We ran r2SCAN+rVV10 shifted to the HSE06 gap on C<sub>8</sub>H<sub>20</sub>F<sub>6</sub>N<sub>4</sub>O<sub>6</sub>PRh<sub>2</sub> (P-1, triclinic) and found that its theoretical absorption onset relative to the band gap is 0.19 eV, its absorption threshold for vertical transitions at α = 10 μm⁻¹ is 2.50 eV, its absorption coefficient at 589 nm from direct transitions is 0.015 per μm and its ideal solar cell efficiency η (thickness L = 0.5 μm, direct absorption) is 6.4 %.
When NaCrSeS (R3m, rhombohedral) is calculated with r2SCAN shifted to the HSE06 gap, the theoretical absorption onset relative to the band gap is 0.56 eV, the absorption threshold for vertical transitions at α = 10 μm⁻¹ is 2.56 eV, the absorption coefficient at 589 nm from direct transitions is 0.00 per μm and the ideal solar cell efficiency η (thickness L = 0.5 μm, direct absorption) is 10.4 %.
When TlCuThSe<sub>3</sub> (Cmcm, orthorhombic) is calculated with r2SCAN+rVV10 shifted to the HSE06 gap, the theoretical absorption onset relative to the band gap is 0.32 eV, the absorption threshold for vertical transitions at α = 10 μm⁻¹ is 3.12 eV, the absorption coefficient at 589 nm from direct transitions is 0.00 per μm and the ideal solar cell efficiency η (thickness L = 0.5 μm, direct absorption) is 9.7 %.
We ran r2SCAN+rVV10 shifted to the HSE06 gap on SrSnGe<sub>2</sub>S<sub>6</sub> (C2/c, monoclinic) and found that its theoretical absorption onset relative to the band gap is 0.21 eV, its absorption threshold for vertical transitions at α = 10 μm⁻¹ is 2.74 eV, its absorption coefficient at 589 nm from direct transitions is 0.00 per μm and its ideal solar cell efficiency η (thickness L = 0.5 μm, direct absorption) is 15.9 %.
When alpha-YSF is calculated with r2SCAN shifted to the HSE06 gap, the theoretical absorption onset relative to the band gap is 0.41 eV, the absorption threshold for vertical transitions at α = 10 μm⁻¹ is 4.11 eV, the absorption coefficient at 589 nm from direct transitions is 0.00 per μm and the ideal solar cell efficiency η (thickness L = 0.5 μm, direct absorption) is 8.8 %.
When K4La3NpS8 (R-3m) is calculated with r2SCAN+rVV10 shifted to the HSE06 gap, the theoretical absorption onset relative to the band gap is 0.08 eV, the absorption threshold for vertical transitions at α = 10 μm⁻¹ is 4.25 eV, the absorption coefficient at 589 nm from direct transitions is 0.78 per μm and the ideal solar cell efficiency η (thickness L = 0.5 μm, direct absorption) is 19.3 %.
When C<sub>6</sub>H<sub>4</sub>BrNO<sub>3</sub> (P2<sub>1</sub>/c, monoclinic) is calculated with r2SCAN+rVV10 shifted to the HSE06 gap, the theoretical absorption onset relative to the band gap is 0.05 eV, the absorption threshold for vertical transitions at α = 10 μm⁻¹ is 2.40 eV, the absorption coefficient at 589 nm from direct transitions is 0.00 per μm and the ideal solar cell efficiency η (thickness L = 0.5 μm, direct absorption) is 15.3 %.
We ran r2SCAN+rVV10 shifted to the HSE06 gap on CsNbBr<sub>3</sub>Cl<sub>3</sub> (R3m, rhombohedral) and found that its theoretical absorption onset relative to the band gap is 0.06 eV, its absorption threshold for vertical transitions at α = 10 μm⁻¹ is 2.70 eV, its absorption coefficient at 589 nm from direct transitions is 0.00 per μm and its ideal solar cell efficiency η (thickness L = 0.5 μm, direct absorption) is 11.5 %.